Simulation summary

Compound	Space group	System	Functional	Surface energy [J/m²]
kesterite Cu2ZnSiTe4 (1 0 2)	-	-	r2SCAN+rVV10	0.57
Ca9Sn3N2 (0001)	P-3m1	outermost layer Sn, subsurface 3 Ca	r2SCAN meta-GGA	0.62
bismuth octaborate (1 0 1)	P-1	outermost layer B, subsurface a half-occupied layer of O, a half-occupied layer of B, a half-occupied layer of O, O and O	r2SCAN meta-GGA	0.64
CsCuZrSe2S (0 1 1)	Cmcm	-	r2SCAN meta-GGA	0.37
Ta3AlN	Cmcm	(130) surface	r2SCAN meta-GGA	1.84
holmium sesquioxide (4 0 1)	C2/m	-	r2SCAN+rVV10	1.33
NiAl2 (2 1 3)	I4/mmm	spin polarisation off	r2SCAN meta-GGA	1.80
AgNbSe3 (1 0 0)	Cmcm	slab thickness = 5.2 Å	PET-OMAD-S (machine-learned potential)	0.95